Calculated properties

r²SCAN+rVV10 run on sodium chloride (110)/gadolinium oxide (110) finished: work of separation per unit area = 1.03 J/m2, closest atomic contact across the interface = 2.22 Å, interfacial dipole energy = 1.76 eV
r²SCAN+rVV10 run on Pm-3m Ti3AlC(111) on R-3m Bi2GeTe4(0001) (remark: this method failed a lab check: work of separation) finished: work of separation per unit area = 2.04 J/m2
r²SCAN+rVV10 run on CaAg(111)/potassium antimonide (10-11) (remark: this method failed a lab check: work of separation) finished: work of separation per unit area = 0.592 J/m2
r²SCAN+rVV10 run on SrPd2(111)/rhodium trifluoride (01-12) (remark: this method failed a lab check: work of separation) finished: work of separation per unit area = 2.53 J/m2
r²SCAN+rVV10 run on Ag2BaSnS4(001)/indium antimonide (110) finished: work of separation per unit area = 0.298 J/m2, closest atomic contact across the interface = 2.88 Å, interfacial dipole energy = 0.311 eV
r²SCAN+rVV10 run on lithium(110)/Ti2AlN(10-10), coincidence cell 2 finished: work of separation per unit area = 1.30 J/m2, closest atomic contact across the interface = 2.10 Å, contact potential difference Φ(Li) − Φ(Ti2AlN) = -0.882 eV
r²SCAN+rVV10 run on Cu15Si4(100)/scandium trialuminide (100) finished: work of separation per unit area = 3.00 J/m2, closest atomic contact across the interface = 2.42 Å, contact potential difference Φ(Cu15Si4) − Φ(ScAl3) = 0.35 eV
r²SCAN+rVV10 run on niobium(100)/BiGaO3(001) (remark: this method failed a lab check: work of separation) finished: work of separation per unit area = 2.20 J/m2
r²SCAN+rVV10 run on RbHoO2(0001)/molybdenum diselenide (0001) finished: work of separation per unit area = 0.329 J/m2, closest atomic contact across the interface = 3.70 Å, interfacial dipole energy = -2.91 eV
r²SCAN+rVV10 run on silver indium selenide (110)/cadmium germanium arsenide (110) finished: work of separation per unit interface area = 1.12 J/m2, minimum atom–atom separation across the interface = 2.44 Å, dipole at the interface = 0.30 eV
r²SCAN+rVV10 run on BaCu2Se2(101)/magnesium iodide (0001) finished: work of separation per unit area = 0.228 J/m2, closest atomic contact across the interface = 3.69 Å, interfacial dipole energy = 0.487 eV
r²SCAN+rVV10 run on niobium pentoxide (100)/rhombohedral molybdenum disulfide (0001) finished: work of separation per unit area = 0.38 J/m2, closest atomic contact across the interface = 3.00 Å, interfacial dipole energy = 0.19 eV
r²SCAN+rVV10 run on tantalum(110)/lithium niobate (11-20) (remark: this method failed a lab check: work of separation) finished: work of separation per unit area = 2.77 J/m2
r²SCAN+rVV10 run on hexagonal silicon nitride (11-20)/strontium titanate (100), coincidence cell 2 finished: work of separation per unit area = 2.11 J/m2, closest atomic contact across the interface = 1.62 Å, interfacial dipole energy = 1.48 eV
r²SCAN+rVV10 run on Cr(110) on NbB(111) (CrB structure) finished: interface separation energy = 4.22 J/m2, work of adhesion (limited to the metal's work of cohesion) = 4.22 J/m2, angle of contact = 70 deg, interfacial distance = 1.81 Å
r²SCAN+rVV10 run on hexagonal cobalt(0001)/barium fluoride (111) (remark: this method failed a lab check: work of separation) finished: work of separation per unit area = 0.657 J/m2
r²SCAN+rVV10 run on Cu6Sn5(100)/trinickel diselenide (01-12) finished: work of separation per unit area = 1.49 J/m2, closest atomic contact across the interface = 2.33 Å, contact potential difference Φ(Cu6Sn5) − Φ(Ni3Se2) = -0.31 eV
r²SCAN+rVV10 run on P41212 TeO2(110) on P21/c PrCuS2(001) finished: work of separation per unit area = 1.18 J/m2, closest atomic contact across the interface = 2.37 Å, interfacial dipole energy = -0.88 eV
r²SCAN+rVV10 run on indium monoselenide (0001) (P-6m2)/potassium hexafluorosilicate (111) finished: work of separation per unit area = 0.17 J/m2, closest atomic contact across the interface = 3.32 Å, interfacial dipole energy = 0.23 eV
r²SCAN+rVV10 run on holmium arsenide (100)/tetrairon nitride (100) finished: work of separation per unit area = 2.48 J/m2, closest atomic contact across the interface = 2.37 Å, contact potential difference Φ(HoAs) − Φ(Fe4N) = -0.14 eV
r²SCAN+rVV10 run on CaIr2P2(10-10)/beryllium silicon nitride (010) finished: work of separation per unit area = 1.76 J/m2, closest atomic contact across the interface = 2.10 Å, interfacial dipole energy = -2.05 eV
r²SCAN+rVV10 run on technetium(10-11)/magnesium aluminate (111) (remark: this method failed a lab check: work of separation) finished: work of separation per unit area = 2.56 J/m2
r²SCAN+rVV10 run on Sr3P2O8(0001)/BaMg2Sb2(0001) finished: work of separation per unit area = 0.668 J/m2, closest atomic contact across the interface = 2.11 Å, interfacial dipole energy = -2.23 eV
r²SCAN+rVV10 run on rock-salt niobium nitride (100)/strontium nitride iodide (10-14) (remark: this method failed a lab check: work of separation) finished: work of separation per unit area = 1.14 J/m2
r²SCAN+rVV10 run on interface between silver(111) and hafnium oxide (101) (tetragonal zirconia type) (remark: this method failed a lab check: a work of adhesion's change between two substrates) finished: interface separation energy = 0.68 J/m2, work of adhesion (limited to the metal's work of cohesion) = 0.68 J/m2, angle of contact = 117 deg
r²SCAN+rVV10 run on TiW(100) [bcc (100)]/boron arsenide (110) (remark: this method failed a lab check: work of separation) finished: work of separation per unit area = 3.01 J/m2
r²SCAN+rVV10 run on platinum diselenide (0001)/boron phosphide (111)B (remark: this method failed a lab check: work of separation) finished: work of separation per unit area = 0.573 J/m2
r²SCAN+rVV10 run on P3121 GaPO4(0001) on P63/mmc WS2(0001) finished: work of separation per unit area = 0.0200 J/m2, closest atomic contact across the interface = 2.57 Å, interfacial dipole energy = 1.18 eV
r²SCAN+rVV10 run on Fm-3m NdSb(100) on I-4 BPO4(100) (remark: this method failed a lab check: work of separation) finished: work of separation per unit area = 0.34 J/m2
r²SCAN+rVV10 run on Mn3Ga(112)/nickel fluoride (101) (remark: this method failed a lab check: work of separation) finished: work of separation per unit area = 1.42 J/m2
r²SCAN+rVV10 run on chromium nitride (100)/Ga2AsP(100) [zincblende (110)] finished: work of separation per unit area = 0.89 J/m2, closest atomic contact across the interface = 2.46 Å, interfacial dipole energy = -0.98 eV
r²SCAN+rVV10 run on Im-3m Mo(110) on P213 CoSi(110) finished: work of separation per unit area = 4.43 J/m2, closest atomic contact across the interface = 2.46 Å, contact potential difference Φ(Mo) − Φ(CoSi) = -0.284 eV